Simulation summary

Compound; Space group; System; Functional; Remark; Result
Cu3ReBr2F6; C2/m; -; r2SCAN; -; "Re–F nearest-neighbor distance 1.92 Å; Cu–F nearest-neighbor distance 2.00 Å; Cu–Br nearest-neighbor distance 2.28 Å"
HoAgZrS4; Imma; -; HSE06; 4f levels left out; calculated smallest direct band-gap energy Eg,dir 1.43 eV
Sr2CdPbS4; P2/m; -; PET-OMAD-S (machine-learned potential); -; "VRH shear modulus G 26.24 GPa; aggregate Young's modulus Y (VRH) 68.41 GPa; Poisson's ratio (Hill) 0.304; longitudinal wave velocity of the polycrystalline aggregate 4.217 km/s; transverse wave speed cT in a polycrystalline solid 2.239 km/s; elastic Debye temperature θD 255.7 K"
non-crystalline Al18.18O63.64Zr18.18; -; magnesium on the aluminum site, averaged over sites; HSE06; "this method missed its lab check; a learned potential made the glass"; "ε_vert(0→-1) − E_VBM 2.73 eV; vertical trap depth below the conduction band edge for q = 0 → -1 2.59 eV"